DFT results

Compound; Space group; Case; Theory; Remark; Result
MgCd3Po4; P-43m; -; PET-MAD-S 1.6+D3(BJ) (machine-learned potential); -; volume 37.0 Å³/atom
BaZrO₃(100)/Si(110), lattice match 2; -; -; r2SCAN+rVV10 with HSE06 band edges; -; "valence offset (film less substrate) -2.41 eV; conduction offset (film less substrate) 1.16 eV"
Ni(111)/Al₂SiO₅(101) (andalusite structure) stack; -; -; r2SCAN+rVV10; this method failed a lab check: a work of adhesion's change between two substrates; "work of separation 0.92 J/m²; work of adhesion (at most twice the metal's surface energy) 0.92 J/m²; contact angle 129 degrees"
orthorhombic Au₁₀Al₂Bi; Fmmm; -; r²SCAN; -; "states at the Fermi level per eV per atom of its element (Au 5d) 0.076; states at the Fermi level per eV per atom of its element (Al 3p) 0.29; states at the Fermi level per eV per atom of its element (Bi 6s) 0.011; states at the Fermi level per eV per atom of its element (Bi 6p) 0.85"
rhombohedral Mn₃Cr(PO₄)₆; R3; -; r2SCAN+U; -; elastic constant (C15) 5.9 GPa
Ag2ZnCoF6; P21/c; -; r2SCAN+U; -; bulk modulus 100 GPa
cubic Zn₄OS₃; P4̄3m; -; r²SCAN; -; "rms displacement along one axis at 298 K (Zn) 0.100 Å; rms displacement along one axis at 298 K (O) 0.088 Å; rms displacement along one axis at 298 K (S) 0.089 Å"
tetragonal Ca₃Al₂Hf₂SiO₁₂; I4₁22; site: Ca2; PBEsol, at the ground state's structure; -; estimated depth of Ce³⁺'s 5d level below the conduction band 0.68 eV
monoclinic Li₃Ca₂TaS₆; C2/m; -; r²SCAN; -; volume 19.6 Å³/atom
Tb7FeI12; R-3; -; r2SCAN+rVV10; -; "net moment without 4f moments 1 μB per formula unit; magnetisation without 4f moments 0.016 T"
rhombohedral Tl₂HgZrCl₆; R3; -; HSE06; -; "calculated least direct gap 3.73 eV; calculated band gap with spin-orbit coupling 3.68 eV; calculated least direct gap with spin-orbit coupling 3.68 eV"
Nb2C; Pnma; -; AM05; -; "lattice constant a 10.856 Å; lattice constant b 3.068 Å; lattice constant c 4.945 Å"